First-principles data

According to PBE, HfZn2GeO6 (R3) has a conventional cell volume (hexagonal axes) of 326.9 Å³ and a number of formula units Z of 3.

At the SevenNet-0 (machine-learned potential) level, RuCo2Ni2Si10 (R-3m) shows a conventional cell volume (hexagonal axes, Z = 3) of 607.8 Å³.

According to MACE-MPA-0 (machine-learned potential), CdNiOS (P4/nmm) has a conventional cell volume (Z = 2) of 142.9 Å³ and a volume per atom of 17.86 Å³.

At the LDA level, Pb2GeSn (P3m1) shows a conventional cell volume of 272.4 Å³ and a number of formula units Z of 2.

At the r2SCAN level, Sn2Zr9Hf (P4/mmm) shows a conventional cell volume of 271.8 Å³, a number of atoms in the cell of 12 and a volume per atom of 22.65 Å³.

According to r2SCAN, CdClF (P31m) has a conventional cell volume of 168.8 Å³ and a number of formula units Z of 3.

At the r2SCAN level, Sn8BePd40Sc7 (I4/mmm) shows a conventional cell volume (112 atoms) of 1901 Å³.

According to r2SCAN, Ir3Re (P6_3/mmc) has a conventional cell volume (Z = 2) of 114.0 Å³.

At the SevenNet-l3i5 (machine-learned potential) level, Mn5FePt2Ni8 (P-1) shows a conventional cell volume (16 atoms) of 194.8 Å³.

According to r2SCAN, Cr5Bi6Se16 (P-1) has a conventional cell volume of 669.3 Å³, a number of formula units Z of 1 and a volume per atom of 24.79 Å³.

According to r2SCAN, Pb2Mn2Yb (I4/mmm) (remark: not the ground state; doubtful: it relaxed to a cell whose proportions differ from the given one's by over 8%) has a conventional cell volume of 252.7 Å³ and a number of formula units Z of 2.

At the LDA level, Cu2B2STe3 (C2) shows a conventional cell volume of 301.6 Å³ and a number of formula units Z of 2.

According to r2SCAN+rVV10, Ba5RhI5 (C2/m) has a conventional cell volume of 990.9 Å³, a number of atoms in the cell of 22 and a volume per atom of 45.04 Å³.

According to LDA, Pd (Fm-3m) has a conventional cell volume (4 atoms) of 56.21 Å³.

At the rVV10 level, C12H16Cl2CuN4O8 (P-1) shows a conventional cell volume of 413.3 Å³ and a number of formula units Z of 1.

According to PBE, AlRbTe2 (C2/c) has a conventional cell volume (16 atoms) of 652.6 Å³.